First-principles data

crystal & space group & case & functional & remark & result \\
\hline
LaRh2GaGe & I4mm & - & DFT (r2SCAN) & - & lattice constant a 4.244 Å; lattice constant c 10.43 Å; density 8.615 g/cm³; mean distance to the nearest neighbour 2.622 Å \\
Sr2PdPt2 & C2/c & - & DFT (r2SCAN) & - & interband ε2 (0.5 eV) 33; interband ε2 (0.75 eV) 27; interband ε2 (1 eV) 21; interband ε2 (1.25 eV) 18; interband ε2 (1.5 eV) 17; interband ε2 (2 eV) 15 \\
FeNiRh & I4mm & - & DFT (r2SCAN) & - & interband ε2 (0.5 eV) 34; interband ε2 (0.75 eV) 32; interband ε2 (1 eV) 42; interband ε2 (1.25 eV) 39; interband ε2 (1.5 eV) 39; interband ε2 (2 eV) 27 \\
Cd2Pb2SeTe3 & Amm2 & - & DFT (r2SCAN) & - & hole mass (harmonic mean over directions) 0.582 m_e; median energy of the optical transitions 3.924 eV \\
Ag3NbTe2Se2 & Cmm2 & at 600 K & r2SCAN+rVV10 & - & lattice thermal conductivity 0.84 W/(m K); isotopically pure lattice thermal conductivity 0.84 W/(m K); lattice thermal conductivity in 100 nm grains 0.60 W/(m K); lattice thermal diffusivity 0.62 mm²/s; isochoric heat capacity 1.36 MJ/(m³ K); heat capacity weighted anharmonic linewidth percent of frequency 7.3 \\
Hf2VB6 & P6/mmm & - & r2SCAN+rVV10 & - & density 9.56 g/cm³; energy above competing phases 34 meV/atom; cohesive energy 7.19 eV/atom; states at Fermi level 0.25 per eV per atom \\
NiIr & R-3m & - & DFT (r2SCAN) & - & electrons per atom (filled shells, Ni 3d) 8.7; band centre from the Fermi level (filled shells, Ni 3d) -2.17 eV; electrons per atom (filled shells, Ir 5d) 7.9; band centre from the Fermi level (filled shells, Ir 5d) -3.92 eV \\
C12H17ClFNO & P21 & - & r2SCAN+rVV10 & - & calculated band gap 4.37 eV \\
Mg7MnO8 & P4/mmm & - & DFT (PBEsol) & - & largest spin moment on one atom 4.370 μB \\
CaCu8In3 & R3m & - & DFT (r2SCAN) & - & nearest neighbours (Cu–Cu) 2.50 Å; nearest neighbours (Cu–In) 2.91 Å; nearest neighbours (Ca–Cu) 2.95 Å \\
CrRhZnGa & F-43m & - & DFT (r2SCAN) & metallic, and in good metals electrons carry most of the heat & bulk over shear modulus 2.25; longitudinal sound speed 5.32 km/s; transverse sound speed 2.81 km/s; mean sound speed 3.14 km/s; Debye temperature 391 K; minimum lattice thermal conductivity 1.1 W/(m K) \\
ScWMoO6 & P-31c & - & r2SCAN+U & - & formation energy -2.60 eV/atom \\
corundum-type Mg4Nb2O9 & - & magnesium-site dysprosium, crystallographic site 4d, x/a = 1/3, y/b = 2/3, z/c = 0.31 & r2SCAN with HSE06 band edges & further charges may be stable & unpaired electrons outside 4f shells (charge +1) 0.00; unpaired electrons outside 4f shells (charge 0) 1 \\
YMoN3 & Ama2 & - & r2SCAN + spin-orbit coupling & The undoped crystal's own electrons and holes change the coefficient by 10 μV/K or more up to 10¹⁸ per cm³ at 900 K, and the second set's often at heavier doping and lower temperature too. Those values hang on the gap, and on giving electrons and holes the same relaxation time. r2SCAN usually makes a gap too narrow. HSE06 gives these bands a gap of 1.98 eV & undoped Seebeck coefficient (600 K) -130 μV/K; undoped Seebeck coefficient (900 K) -110 μV/K \\
Zr5VFe4 & P4/mmm & - & DFT (r2SCAN) & - & bulk modulus 111 GPa \\
MnAl5 & Pmma & - & DFT (r2SCAN) & - & volume 15.3 Å³/atom \\
Mg4RhCu & I422 & strained +2.25% in shear between [110] and [001] & revTPSS & - & density of states within about 0.2 eV of the Fermi level 0.243 states/eV per atom \\
CaAg2Ga3 & P6/mmm & - & DFT (r2SCAN) & - & resistivity times mean free path along worst axis 14.1 ×10⁻¹⁶ Ω m² \\
Hf2Ni2InBi & I-42d & - & DFT (r2SCAN) & - & rms displacement at 298 K (Bi, c) 0.067 Å; rms displacement at 298 K (Bi, perpendicular to c) 0.064 Å \\
Y3Mg2Pd3In & Amm2 & - & DFT (r2SCAN) & - & plasma frequency 3.44 eV; rms Fermi velocity 3.86 ×10⁵ m/s; resistivity times mean free path 17.7 ×10⁻¹⁶ Ω m²; lowest plasma frequency 2.41 eV; highest plasma frequency 4.79 eV; resistivity times mean free path along best axis 9.84 ×10⁻¹⁶ Ω m² \\
BaCaV2O7 & Pnma & - & DFT (r2SCAN) & - & mean Bader charge (Ba) 1.69 e; mean Bader charge (Ca) 1.64 e; mean Bader charge (V) 2.24 e; mean Bader charge (O) -1.12 e \\
BaZnP2O7 & P-1 & interstitial Zn, in the growth that favours it most & r2SCAN with HSE06 band edges & further charges may be stable & formation energy with Fermi level in mid gap 2.50 eV \\
BaSrAuGeSi2 & Fmmm & - & DFT (r2SCAN) & - & volume 25.5 Å³/atom \\
CaLaNi6Pd2B2 & P6/mmm & - & DFT (r2SCAN) & - & field gradient Vzz (Pd) -5.35 ×10²¹ V/m²; field gradient's asymmetry (Pd) 0.00; quadrupole coupling size (Pd) 85.4 MHz; highest NQR line (Pd) 25.6 MHz; field gradient Vzz (B) -0.48 ×10²¹ V/m²; field gradient's asymmetry (B) 0.00 \\